Calculated properties

* Ti3Ge (110)/SiC (110) (F-43m) stack: r²SCAN+rVV10 with HSE06 band edges (remark: this method failed a lab check: a barrier's change between two metals on one substrate) n-type Schottky barrier 0.51 eV, p-type Schottky barrier 1.72 eV
* W3Te4Se2 [P-6m2]: r²SCAN shifted to the HSE06 gap + spin-orbit coupling theoretical optical absorption onset relative to Eg 0.78 eV, photon energy hν at the 10 per micron onset of direct absorption 1.66 eV, α_direct at λ = 589 nm 22 per μm, limiting efficiency of a 0.5-micrometre-thick solar cell based on the direct absorption spectrum 6.9 %
* amorphous 48.4ZrO2-31.6ZnO-14.7HfO2-5.3Ta2O5 (mol%): r²SCAN+rVV10 (remark: a learned potential made the glass; this method failed its lab check; its conductivities tend to be low) Allen-Feldman thermal conductivity at room temperature 0.915 W/m·K, heat diffusivity at room temperature 0.354 mm²/s
* Na2Ca3B5O8(SO4)2(OH)2Cl [C2/c], at 300 K: r²SCAN b-axis lattice thermal conductivity of a single 100 nm grain 1.2 W/m·K, lattice thermal conductivity along the c axis within a single 100 nm grain 0.99 W/m·K